DFT results

trigonal WMnS$_{2}$Se$_{2}$ (P$\bar{3}$m1, No. 164) / rev-vdW-DF2 / unit cell volume (Z = 1) 112.5 Å³ / volume per atom 18.75 Å³
CaPt2P4 (I4/mmm) / vdW-DF3-opt1 / volume of the unit cell 263.7 Å³ / number of atoms in the cell 14
tetragonal Mg$_{5}$P$_{2}$Te$_{2}$ (P$\bar{4}$m2, No. 115) / r2SCAN+rVV10 / cell volume (9 atoms) 240.6 Å³
rhombohedral thallium arsenic selenide (R3m, No. 160) / DFT (PBEsol) / volume of the unit cell (hexagonal axes) 584.4 Å³ / number of formula units Z 3
monoclinic V$_{2}$KBr$_{3}$Cl$_{3}$ (Cm, No. 8) / DFT (PBEsol) / unit cell volume (18 atoms) 499.3 Å³ / volume per atom 27.74 Å³
triclinic HfNi$_{2}$O$_{5}$ (P1, No. 1) / r2SCAN+U / conventional cell volume 168.5 Å³ / number of atoms in the cell 16
ζ′-GaAg$_{2}$ / DFT (PBEsol) / unit cell volume 146.3 Å³ / number of formula units Z 3
triclinic Nb$_{2}$MgCa$_{3}$N$_{6}$ (P1, No. 1) / optB88-vdW / unit cell volume (12 atoms) 180.1 Å³